Calculated properties

We ran MACE-MPA-0 (machine-learned potential) on Ta$_{3}$SnS$_{6}$ (space group #193) and found that its volume of the unit cell (20 atoms) is 432.8 Å³.
When NaPu(HF₂)₂F₂ (space group P2₁/c) is calculated with r2SCAN+U, the volume of the unit cell (Z = 2) is 256.8 Å³.
When MnRh (space group #51) is calculated with PBEsol (remark: not the ground state; doubtful), the volume of the unit cell (Z = 2) is 47.75 Å³ and the volume per atom is 11.94 Å³.
When Li$_{3}$AgAuF$_{5}$ (space group #44) is calculated with vdW-DF2, the volume of the unit cell (Z = 2) is 239.0 Å³.
When Sc$_{3}$AlN$_{4}$ (space group #12) is calculated with r2SCAN, the volume of the unit cell (32 atoms) is 343.3 Å³.
When cubic perovskite CaMoO$_{3}$ is calculated with PW91, the volume of the unit cell (5 atoms) is 62.07 Å³ and the volume per atom is 12.41 Å³.
We ran r2SCANh on LuTaO$_{3}$(TeO$_{3}$) (space group #33) and found that its volume of the unit cell (Z = 4) is 480.6 Å³ and its volume per atom is 13.35 Å³.
We ran PET-OMat-S (machine-learned potential) on Al4As2NSb (space group Pm) and found that its volume of the unit cell (8 atoms) is 166.2 Å³.
When Y$_{3}$Co$_{4}$As$_{4}$ (space group #71) is calculated with PBEsol, the volume of the unit cell (Z = 2) is 359.0 Å³ and the volume per atom is 16.32 Å³.
When AlB$_{3}$N$_{4}$ (space group #25) is calculated with GFN1-xTB (tight binding) (remark: doubtful: it relaxed to a cell whose proportions differ from the given one's by over 8%), the volume of the unit cell is 92.13 Å³ and the number of formula units Z is 1.
We ran PBEsol on Li3NbO4 (space group Pmn21) and found that its volume of the unit cell is 178.1 Å³ and its number of formula units Z is 2.
When Sc8CoCu2 (space group C2/m) is calculated with r2SCAN, the volume of the unit cell (22 atoms) is 439.8 Å³.
When Ra$_{3}$Al$_{2}$Si$_{2}$ (space group #71) is calculated with r2SCAN, the volume of the unit cell is 473.1 Å³ and the number of formula units Z is 2.
When Ta$_{3}$VMo$_{2}$Si$_{12}$ (space group #21) is calculated with r2SCAN, the volume of the unit cell is 494.6 Å³, the number of formula units Z is 2 and the volume per atom is 13.74 Å³.
When KBaTa2S6 (space group P-3) is calculated with r2SCAN, the volume of the unit cell is 489.0 Å³ and the number of atoms in the cell is 20.
When In$_{3}$GaAl$_{3}$As$_{7}$ (space group #160) is calculated with PBEsol, the volume of the unit cell (hexagonal axes) is 1054 Å³ and the number of formula units Z is 3.
When TiCo$_{2}$Al$_{5}$ (space group #10) is calculated with HSE06, the volume of the unit cell is 109.4 Å³ and the number of atoms in the cell is 8.
When CsSc$_{13}$In$_{12}$Hf$_{5}$Se$_{36}$ (space group #2) is calculated with r2SCAN+rVV10, the volume of the unit cell is 1806 Å³, the number of formula units Z is 1 and the volume per atom is 26.95 Å³.
We ran r2SCAN on Sc2Mn3Al2B3 (space group C2/m) and found that its volume of the unit cell (Z = 4) is 531.2 Å³.
We ran r2SCAN on Sc$_{2}$SbTe (space group #194) and found that its volume of the unit cell (Z = 2) is 204.5 Å³.
When Y$_{3}$Pt$_{4}$Si$_{4}$ (space group #71) is calculated with r2SCAN, the volume of the unit cell is 388.5 Å³ and the number of atoms in the cell is 22.
When InSn$_{2}$I$_{4}$Cl (space group #140) is calculated with r2SCAN, the volume of the unit cell (Z = 4) is 1141 Å³.
When AgAu$_{3}$ (space group #164) is calculated with PBEsol, the volume of the unit cell (4 atoms) is 68.63 Å³ and the volume per atom is 17.16 Å³.
We ran rev-vdW-DF2 on TiSnS$_{2}$Se$_{2}$ (space group #156) and found that its volume of the unit cell (6 atoms) is 135.5 Å³.